PET-OMAD-S (machine-learned potential) gives Pd7Cu2 intermetallic in C2/m, monoclinic a cell volume V of 250.1 Å³, a number of formula units Z of 2 and a volume per atom of 13.89 Å³.
HSE06 predicts that PtNi3Al4 intermetallic in Im-3m, cubic has a cell volume V of 200.8 Å³ and a number of atoms in the cell of 16.